Computed values

SrRhZn11 (C2/m) by r2SCAN meta-GGA => width of hyperbolic range 0.00 eV, mean interband ε2 from 800 to 2500 nm 59
amorphous Al59P23Si18 oxide by r2SCAN+rVV10 (remark: a learned potential made the glass) => electronic dielectric constant 2.48, static dielectric constant 6.31
hexagonal Sc₂Mo₂AlC₂Cl (P6₃/mmc, hexagonal) by DFT (PBEsol) => formation energy -0.7 eV/atom
Sr4MgZn (P4/mmm) by r2SCAN meta-GGA => states at the Fermi level 0.92 per eV per atom
tetragonal NbRu₄Sn₃ (I4/mmm, tetragonal) by r2SCAN meta-GGA => plasma frequency 3.12 eV, rms Fermi velocity 4.53 ×10⁵ m/s, resistivity times mean free path 25.0 ×10⁻¹⁶ Ω m², lowest plasma frequency 2.14 eV, highest plasma frequency 3.50 eV, resistivity times mean free path along best axis 19.5 ×10⁻¹⁶ Ω m²
SmRh3C (Pm-3m) by r2SCAN meta-GGA => plasma energy 2.5 eV, root mean square Fermi speed 0.53 ×10⁶ m/s, coupling weighted logarithmic mean phonon energy 16 meV, coupling weighted root mean square phonon energy 25 meV, lambda times mean square phonon energy 110 meV², phonon energy below which half of lambda lies 16 meV
La6SbS5 (C2/m) by r2SCAN+rVV10 => electrons per atom (filled shells, La 5d) 2.1, electrons per atom (filled shells, La 4f) 0.2, band centre from the Fermi level (filled shells, La 4f) -2.35 eV, electrons per atom (filled shells, Sb 5s) 1.4, band centre from the Fermi level (filled shells, Sb 5s) -9.37 eV, electrons per atom (filled shells, Sb 5p) 3.6
Ti3Nb on amorphous Al2O3 by r2SCAN with HSE06 band edges (remark: a learned potential made the glass; doubtful) => hole barrier 4.615 eV
tetragonal IrPd₂Zn₃ (P4/mmm, tetragonal) by r2SCAN meta-GGA => electrons per atom (filled shells, Ir 5d) 8.5, band centre from the Fermi level (filled shells, Ir 5d) -2.39 eV, electrons per atom (filled shells, Pd 4d) 9.6, band centre from the Fermi level (filled shells, Pd 4d) -3.30 eV, electrons per atom (filled shells, Zn 3d) 10, band centre from the Fermi level (filled shells, Zn 3d) -7.27 eV
rhombohedral Y₆WO₁₂ (R-3, rhombohedral), substitutional Er impurity at the Y site (Er_Y), in the growth that favours it most by r2SCAN with HSE06 band edges (remark: further charges may be stable) => formation energy with Fermi level at valence band top (charge 0) 0.10 eV
hexagonal Ca₂La₃Sn₃ (P6₃/mcm, hexagonal) by r2SCAN meta-GGA => field gradient Vzz (Ca) 0.19 ×10²¹ V/m², field gradient's asymmetry (Ca) 0.00, quadrupole coupling size (Ca) 0.186 MHz, highest NQR line (Ca) 0.040 MHz, field gradient Vzz (La) -7.61 ×10²¹ V/m², field gradient's asymmetry (La) 0.76
RbKSiTe2S (C2/m) by r2SCAN+rVV10 => electron effective mass 0.88 m_e
tetragonal Zr₃Cu₂ (P4/mmm, tetragonal) by r2SCAN meta-GGA => absorption of a small sphere in water (400 to 700 nm) 19 μm²/μm³, absorption of a small sphere in water (700 to 1350 nm) 5.1 μm²/μm³
orthorhombic Ca₃Ni₄Si₄ (Immm, orthorhombic) by r2SCAN meta-GGA => elastic constant (C11) 183 GPa, elastic constant (C12) 47.9 GPa, elastic constant (C13) 84.1 GPa, elastic constant (C22) 140 GPa, elastic constant (C23) 64.0 GPa, elastic constant (C33) 184 GPa
monoclinic ZnFeF₅ (P2₁/c, monoclinic) by r2SCAN+U => energy above hull 54 meV/atom, density 4.10 g/cm³
monoclinic Ba₂Mg₂Sb₃ (C2/m, monoclinic) by r2SCAN+rVV10 => elastic constant (C44) 29.8 GPa, elastic constant (C55) 27.7 GPa, elastic constant (C66) 20.6 GPa, elastic constant (C15) -6.6 GPa, elastic constant (C25) 3.5 GPa, elastic constant (C35) -1.9 GPa
monoclinic C₄H₂N₂Se₄ (P2₁/c, monoclinic), at 4.5 GPa by SG4 => computed band gap 0.0 eV
rhombohedral BiNi₂SbO₆ (R3, rhombohedral) by r2SCAN+U => nearest neighbours (Sb–O) 1.99 Å, nearest neighbours (Ni–O) 2.03 Å, nearest neighbours (Bi–O) 2.26 Å
CrCoNi3 (P21/m) by r2SCAN meta-GGA => states at the Fermi level per eV per atom of its element (Cr 3d) 0.79, states at the Fermi level per eV per atom of its element (Co 3d) 0.96, states at the Fermi level per eV per atom of its element (Ni 3d) 0.86
Sc2PtAu6 (C2/m) by r2SCAN meta-GGA => formation energy -0.6 eV/atom
monoclinic Fr₄KP₄ (Cm, monoclinic) by r2SCAN+rVV10 => distance to the next valence band of its spin 0.56 eV
monoclinic Y₂NiPdO₆ (P2₁/c, monoclinic) by r2SCAN+U => electrons per atom (filled shells, O 2p) 5.0, band centre from the valence band top (filled shells, O 2p) -2.75 eV
tetragonal KNb₄O₅F (P4/mmm, tetragonal) by r2SCAN meta-GGA (remark: metallic, and in good metals electrons carry most of the heat) => bulk over shear modulus 1.67, longitudinal sound speed 7.05 km/s, transverse sound speed 4.07 km/s, mean sound speed 4.51 km/s, Debye temperature 569 K, minimum lattice thermal conductivity 1.5 W/(m K)
linzhiite (FeSi₂), substitutional Pb impurity at the Si site (Pb_Si), 1 in 16 by HSE06 hybrid DFT => density of states within about 0.4 eV of the Fermi level 0.283 states/eV per atom